Computed values

cubic V6IrAs (space group Pm-3); DFT-r2SCAN; average Bader charge of V 0.66 e; average Bader charge of Ir -2.46 e; average Bader charge of As -1.51 e
trigonal ordered Hg0.5Cd0.5Se (space group P3m1), for T = 300 K; r²SCAN+rVV10; lattice contribution to the thermal conductivity 0.85 W/mK; lattice thermal conductivity κl in the absence of isotopic disorder 0.86 W/mK; lattice contribution to the thermal conductivity with 100 nm grains 0.71 W/mK; lattice thermal diffusivity 0.61 mm²/s; volumetric heat capacity at constant volume 1.40 MJ/(m³ K); heat-capacity-weighted phonon–phonon linewidth in per cent of frequency 7.1
orthorhombic CaB4O7 (space group Pmn21); DFT-HSE06; calculated band gap Eg 8.6 eV
monoclinic AgAuCl2 (space group C2/m); r²SCAN+rVV10; E_hull 59 meV per atom; atomization energy per atom 2.85 eV/atom; theoretical density 6.79 g/cc; heat of formation with spin-orbit effects included -0.437 eV/atom
α-MoO3; r²SCAN+U; modulus of rigidity 56 GPa; Young's modulus of elasticity 135 GPa
tetragonal Fe2NiP (space group I-4); r²SCAN+SOC; Ni orbital moment for magnetization along the c axis 0.006 μB; orbital magnetic moment of nickel with spins along the a axis 0.010 μB
orthorhombic Rb2CuPS4 (space group Fddd); DFT-HSE06; calculated direct band gap 2.87 eV; calculated band gap including spin-orbit coupling 2.82 eV
Sr2CoInO5 (space group Cmc21); r²SCAN+U; E_hull 63 meV per atom; theoretical density 5.83 g/cc